DFT results

With r2SCAN+rVV10, we obtain for wurtzite AlP (P63mc) a unit cell volume (Z = 2) of 81.84 Å³ and a volume per atom of 20.46 Å³. With r2SCAN, we obtain for BaZnIn (C2/m) a cell volume (Z = 4) of 353.4 Å³.